Simulation summary

a-Si0.64Al0.21Ta0.15OxNy (N/(N+O) = 0.38) was studied in DFT (r2SCAN) (remark: a learned potential made the glass), where its form. energy equals -2.136 eV/atom. monoclinic CuGa5S8 (space group C2) was studied in DFT (r2SCAN), where its static εr equals 9. Conduction electrons in trigonal Cd3Te2S (space group P3m1) was studied in HSE06+SOC, where its maximum S²σ/τ at 300 K equals 1.4 ×10¹⁰ W/(m K² s), its maximum S²σ/τ at 600 K equals 3.8 ×10¹⁰ W/(m K² s) and its maximum S²σ/τ at 900 K equals 6.9 ×10¹⁰ W/(m K² s). Al2GeS (space group I-42d) was studied in derived from AMSET without the carriers' screening of phonons (r2SCAN's bands fitted to HSE06's, with spin-orbit coupling), and from the phonons' Boltzmann equation (r2SCAN), where its figure of merit zT at 900 K and optimal hole doping, with κl scaled from its 300 K value equals 0.56. Within hybrid DFT (HSE06), trigonal HgZnTe2 (space group P3m1) is found to have a calculated min. direct gap of 0.713 eV. orthorhombic C6H3I3 (space group P212121) (at 3 GPa) was studied in HSE06+D3, where its lowest optical-branch frequency at the BZ center (negative for an imaginary mode) equals 28.40 1/cm. Within DFT (r2SCAN), cubic DyNi4Cd (space group F-43m) is found to have a real part ε1 of the complex permittivity for 633 nm light of -12 and an Im(ε) at 633 nm of 19. Within r2SCAN+U shifted to the HSE06 gap, Ba3NiSb2O9 (space group P63/mmc) is found to have a n(0) of 1.95, a clamped-ion dielectric permittivity ε(∞) of 3.82, a n at 589 nm of 1.99, a Δn(λ → ∞) of 0.009, a birefringence (λ = 589 nm) of 0.009 and a reciprocal dispersive power of 38.